DFT results

Calculations on AgMn₂Nb₃ (space group #123) with hybrid DFT (HSE06) yield a calculated band gap of 0.00 eV.

With OFR2, we obtain for Hf2Zr2NbS10 (space group P3m1) (at 2 GPa) a density of states within about 0.4 eV of the Fermi level of 0.209 states/eV per atom.